Ge3Sn in Pmn21 by PET-MAD-S 1.6 (machine-learned potential) → cell volume V 207.6 Å³, number of formula units Z 2
Sc3ZnAl3Si2 in P-62m by r²SCAN → cell volume V 154.1 Å³, number of formula units Z 1
cubic potassium hexabromotellurate in Fm-3m by HSE06 → cell volume 1285 Å³, number of atoms in the cell 36
KCs2BP2 in I4/mmm by r2SCANh → conventional cell volume (12 atoms) 471.9 Å³
GaAl3O6 in Cm by PW91 → unit-cell volume 201.6 Å³, number of formula units Z 2
As2Se2O7 in Imm2 by HSE06+D3 → unit cell volume (22 atoms) 365.2 Å³, volume per atom 16.60 Å³
yttrium hexaboride in Pm-3m by LDA → conventional cell volume 65.99 Å³, number of formula units Z 1, volume per atom 9.427 Å³
Pb3ZnSeTe3 in Amm2 by r²SCAN → volume of the conventional unit cell (16 atoms) 529.9 Å³
NaIrB in P4/nmm by r²SCAN → volume of the unit cell (6 atoms) 125.4 Å³
In4Se in P-421c by PBEsol → unit cell volume 254.7 Å³, number of formula units Z 2
BaYAg2 in P4/mmm by vdW-DF-cx → unit cell volume (Z = 1) 107.0 Å³
AgCrF5 in P2/m by r2SCAN+U → unit cell volume 98.56 Å³, number of formula units Z 1